Computed values

Cs2AcPuS4 in P2/m by r²SCAN+rVV10 => volume 32.5 Å³/atom